Calculated properties

Nb4MoFe (P4/mmm) by DFT-r2SCAN -> volume 16.5 Å3/atom
Li2GaBO4 (I-4) by DFT-r2SCAN -> bulk modulus K 126 GPa
Ba3Ta2O8 (R-3m) by DFT-r2SCAN -> energy of the self-trapped electron level below the conduction band edge 2.82 eV, electron self-trapping energy 0.88 eV
K3Yb(BO3)2 (Pnnm) by DFT-r2SCAN -> magnetic moment 0.08 Bohr magnetons per atom
CoRhAl2 (P4/mmm) by DFT-r2SCAN -> heat of formation -0.84 eV atom⁻¹
TiCu4In (F-43m) by DFT-r2SCAN -> plasma frequency 1.87 eV, rms band velocity at the Fermi level 1.75 ×10⁵ m/s, electrical resistivity times electron MFP 27.9 ×10⁻¹⁶ Ω m²
GeSi4Br2 (P-3m1) by r²SCAN+D4 -> heat of formation -0.27 eV atom⁻¹
CrCu5Ga2 (P4/mmm) by DFT-r2SCAN -> plasma frequency 4.09 eV, rms band velocity at the Fermi level 5.43 ×10⁵ m/s, electrical resistivity times electron MFP 16.8 ×10⁻¹⁶ Ω m², minimum plasma frequency 4.05 eV, maximum plasma energy ħω_p 4.11 eV, resistivity scaling figure of merit ρλ for the best axis 16.6 ×10⁻¹⁶ Ω m²
LaFeGeN (P4/nmm) by DFT-r2SCAN -> magnitude of the N quadrupole coupling constant 1.32 MHz, highest NQR transition frequency for N 0.987 MHz
SrCu (Pnma), neutral B interstitial, 32-site supercell, μ_Cu at the Cu-rich limit by PET-MAD-S 1.6 (machine-learned potential) -> formation energy 0.93 eV
Ba2AuGaN (P2_1/m) by r²SCAN+rVV10 -> computed band-gap energy (incl. SOC) 0.00 eV
Ru4Al3B2 (P4/mmm), electrons by r²SCAN + SOC (remark: The undoped crystal's own electrons and holes change the coefficient by 10 μV/K or more up to 10²¹ per cm³ at 300 K, up to 10²¹ at 600 K and up to 10²¹ at 900 K, and the second set's often at heavier doping and lower temperature too. Those values, of which some even have their sign reversed, hang on the overlap, and on giving electrons and holes the same relaxation time. r2SCAN can close a real gap. HSE06 gives these bands no gap) -> S (300 K, doping 1e+18 cm⁻³) 0 uV/K, S (300 K, doping 1e+19 cm⁻³) 0 uV/K, S (300 K, doping 1e+20 cm⁻³) 0 uV/K, S (300 K, doping 1e+21 cm⁻³) 2 uV/K
ZnTi(SO4)3 (R3c) by DFT-r2SCAN (remark: signs depend on the cell's orientation) -> piezoelectric charge coefficient d15 1.1 pC/N, piezoelectric charge coefficient d22 3.1 pC/N, piezoelectric charge coefficient d31 2.2 pC/N, piezoelectric charge coefficient d33 -3.2 pC/N
K3In4Br8 (C2/m) by r²SCAN+rVV10 shifted to the HSE06 gap -> index of refraction at 589 nm for light polarized perpendicular to the ab-plane 2.12, refractive index at 589 nm for light polarized along b 2.14, refractive index along the a axis at 589 nm 2.17
La3CSb (Pm-3m) by r²SCAN+rVV10 -> mean energy of the filled antimony 5s states measured from the Fermi level -9.56 eV, n(Sb 5p) per atom summed over filled states 3.7, mean energy of the filled antimony 5p states measured from the Fermi level -2.87 eV
Eu4NiTi3O12 (P-1) by r²SCAN+U -> volume 11.8 Å3/atom